First-principles data

When ZnPt$_3$La$_2$Si$_4$ in P$\bar{4}$m2 is calculated with r²SCAN, the optical absorption per unit volume of a small spherical particle in water between 400 and 700 nm is 17 μm²/μm³ and the optical absorption per unit volume of a small spherical particle in water between 700 and 1350 nm is 8.4 μm²/μm³.
When NbAgF$_6$ in C2/m is calculated with r²SCAN, the average Bader charge of Ag is 0.88 e, the average Bader charge of Nb is 3.16 e and the average Bader charge of F is -0.67 e.
When Fe6CoPt in R-3m is calculated with r²SCAN, the computed electronic band gap E$_g$ with SOC included is 0.00 eV.
We ran r2SCAN+rVV10 shifted to the HSE06 gap on ScYS$_2$Br$_2$ in Pmm2 and found that its direct-transition absorption onset at α = 1 × 10⁴ cm⁻¹ is 3.60 eV, its computed absorption onset energy minus bandgap is 0.36 eV, its direct-transition absorption onset at α = 10 × 10⁴ cm⁻¹ is 3.85 eV, its linear absorption coefficient (direct transitions, 589 nm) is 0.00 per μm and its theoretical maximum power conversion efficiency of a 0.5 μm thick solar cell from direct absorption is 1.0 %.
When CuNb$_2$ in P4/nmm is calculated with r²SCAN, the imaginary part of the interband dielectric function at 0.5 eV is 52, the imaginary part of the interband dielectric function at 0.75 eV is 45, the imaginary part of the interband dielectric function at 1 eV is 45, the imaginary part of the interband dielectric function at 1.25 eV is 32, the imaginary part of the interband dielectric function at 1.5 eV is 39 and the imaginary part of the interband dielectric function at 2 eV is 28.
We ran r2SCAN+rVV10 on ThSrS$_3$ in Pnma and found that its V$_{zz}$ at the Sr nucleus is 4.46 ×10²¹ V/m², its (V$_{xx}$ − V$_{yy}$)/V$_{zz}$ at the Sr site is 0.99, its size of the Sr NMR quadrupolar coupling C$_Q$ is 32.9 MHz, its highest Sr NQR frequency is 5.03 MHz, its V$_{zz}$ at the Th nucleus is -10.7 ×10²¹ V/m² and its (V$_{xx}$ − V$_{yy}$)/V$_{zz}$ at the Th site is 0.27.
We ran r²SCAN on Sn$_3$Ba in P6$_3$/mmc and found that its ΔE$_f$ is -0.49 eV atom⁻¹. Measurements on Sn3Ba (P63/mmc) find a formation enthalpy of -189 kJ/mol (from Ba and grey Sn).
When a Ga atom occupying a Zn lattice site (GaZn) in wurtzite-stannite CZTS (1 in 4) is calculated with HSE (remark: doubtful: it includes the strain energy of another functional's geometry), the energy of substitution is 1.31 eV.
We ran r²SCAN on Ag$_3$LaCa in Cmcm and found that its imaginary part of the interband dielectric function at 3 eV is 4.3 and its imaginary part of the interband dielectric function at 5 eV is 4.7.
When CdHgZn2Te4 in I-4 is calculated with evGW0@PBEsol, the computed band-gap energy is 1.23 eV.
We ran r2SCAN with HSE06 band edges on Ru at an interstitial site ($\mathrm{Ru_{i}}$) in GaN (gallium nitride) and found that its emission FWHM at 300 K for hole capture in charge state +1 is 0.58 eV.
When Sc3RhGa3Sn2 in P-62m is calculated with r²SCAN, the C$_{11}$ is 142 GPa, the C$_{12}$ is 58.3 GPa, the C$_{13}$ is 58.1 GPa, the C$_{33}$ is 172 GPa and the C$_{44}$ is 68.1 GPa.
We ran r2SCAN + spin-orbit coupling on ZnCo$_2$Hf$_3$ in P4/mmm and found that its magnetic anisotropy constant K is 2.44 MJ/m³ and its magneto-crystalline anisotropy energy E$_{MCA}$ is 0.75 meV per magnetic atom.
We ran HSE on HfTiO$_4$ (hafnium titanate) in I4$_1$/a and found that its computed smallest direct band-gap energy E$_g$,dir is 5.11 eV, its computed electronic band gap E$_g$ with SOC included is 4.97 eV and its computed lowest direct bandgap including spin-orbit interaction is 5.11 eV. When HfTiO4 (orthorhombic, Pbcn) is measured, the optical gap is 3.42 eV (film, annealed, indirect allowed transition, XPS Hf:Ti 0.38:0.62, optical absorption).
When Cu at an interstitial site ($\mathrm{Cu_{i}}$) in molybdenum trioxide-II in P2$_1$/m (in equilibrium with the phases into which the crystal would decompose) is calculated with r2SCAN+rVV10 with HSE06 band edges (remark: further charges may be stable), the E$_{form}$ (E$_F$ at midgap) is 0.66 eV.
We ran r²SCAN on Zn$_2$NiTi$_3$ in P4/mmm and found that its mean interband ε″ (800–2500 nm) is 33.